First-principles data

WC run on FeS (Pnma) finished: cell volume V (Z = 4) = 93.17 Å³
PBEsol run on tetragonal La2NiZnC (P4/mmm, tetragonal) finished: unit cell volume = 101.8 Å³, number of atoms in the cell = 5
r2SCAN+U run on alpha-SnO (P4/nmm, tetragonal) finished: volume of the unit cell = 71.60 Å³, number of formula units Z = 2, volume per atom = 17.90 Å³
PBEsol run on AlSbO4 (Cmcm) finished: conventional cell volume (Z = 4) = 278.1 Å³, volume per atom = 11.59 Å³